Calculated properties

When a strontium vacancy in Sr2Bi2O2S3 (C2/m) is calculated with r2SCAN with HSE06 band edges, the ZPL position for electron capture by a center of charge +4 is 1.14 eV, the Franck-Condon shift dFC for capture of an electron by a center of charge +4 is 0.51 eV, the average vibrational quantum for electron capture by a centre of charge +4 is 25 meV, the lower bound on the Huang–Rhys factor S for electron capture in charge state +4 is 20.2, the classical NMP barrier (e⁻ capture, initial charge state +4) is 0.20 eV and the emission peak energy for radiative electron capture in charge state +4 is 0.63 eV.
We ran r2SCAN with HSE06 band edges on manganese at an interstitial site in 4H-SiC (remark: further charges may be stable) and found that its ZPL position for electron capture by a center of charge +2 is 2.15 eV, its Franck-Condon shift dFC for capture of an electron by a center of charge +2 is 0.29 eV, its average vibrational quantum for electron capture by a centre of charge +2 is 93 meV, its lower bound on the Huang–Rhys factor S for electron capture in charge state +2 is 3.1, its classical NMP barrier (e⁻ capture, initial charge state +2) is 2.95 eV and its emission peak energy for radiative electron capture in charge state +2 is 1.86 eV.